Computed values

With r2SCAN, we obtain for Rb<sub>2</sub>Mo<sub>3</sub>O<sub>10</sub> in No. 15 an elastic constant (C11) of 32.4 GPa, an elastic constant (C12) of 15.7 GPa, an elastic constant (C13) of 22.2 GPa, an elastic constant (C22) of 30.1 GPa, an elastic constant (C23) of 15.4 GPa and an elastic constant (C33) of 46.5 GPa.

With PBEsol, we obtain for Ba<sub>2</sub>Ag<sub>2</sub>SeTeH<sub>2</sub> in No. 99 a lowest optical phonon at the zone centre (negative if imaginary) of 38.42 cm⁻¹, a mean electronic relative permittivity of 7.979 and a long-wavelength refractive index (mean over directions) of 2.825.

With r2SCAN+rVV10, we obtain for PtSnF6 in C2/m a mean phonon frequency (Pt) of 138 cm-1, a mean phonon frequency (Sn) of 210 cm-1 and a mean phonon frequency (F) of 326 cm-1.

Calculations on Ba2RuRhGa6 in Immm with r2SCAN yield a reflectance (450 nm) of 50 %, a reflectance (550 nm) of 48 %, a reflectance (633 nm) of 50 % and a reflectance (650 nm) of 51 %.

Calculations on CaZnSnF<sub>6</sub> in No. 149 with r2SCAN yield a shear modulus of 13.8 GPa, a Young's modulus of 38.5 GPa, a Poisson ratio of 0.40, a density of 4.09 g/cm³, a hydrostatic bulk modulus of 59.9 GPa and a universal anisotropy index of 3.2.

Calculations on a ZrCoGe(001) slab in No. 62 (3.6 Å thick layer) with PET-OMat-S (machine-learned potential) yield a surface energy of 1.9 J/m².

Calculations on Pa15HfN16 in Im-3m with r2SCAN yield a net magnetic moment of 0.0 μB per atom.

Calculations on LaTiSi<sub>3</sub> in No. 194 with r2SCAN yield an absorption of a small sphere in water (400 to 700 nm) of 11 μm²/μm³ and an absorption of a small sphere in water (700 to 1350 nm) of 5.0 μm²/μm³.

Calculations on Co<sub>2</sub>Ni<sub>2</sub>CuRu<sub>2</sub> in No. 6 with PBEsol yield a formation energy of 0.2 eV per atom.

With r2SCAN, we obtain for Ta<sub>2</sub>Ga<sub>5</sub> in No. 127 a reflectance (450 nm) of 50 %, a reflectance (550 nm) of 53 %, a reflectance (633 nm) of 54 % and a reflectance (650 nm) of 55 %.

With r2SCAN+rVV10, we obtain for Mg(SH)I in No. 186 a distance to the next valence band of 0.00 eV.

Calculations on TiNiB<sub>4</sub> in No. 191 with r2SCAN yield an electrons per atom (filled shells, Ti 3d) of 2.9, a band centre from the Fermi level (filled shells, Ti 3d) of -3.81 eV, an electrons per atom (filled shells, Ni 3d) of 8.7, a band centre from the Fermi level (filled shells, Ni 3d) of -3.00 eV, an electrons per atom (filled shells, B 2p) of 2.6 and a band centre from the Fermi level (filled shells, B 2p) of -5.91 eV.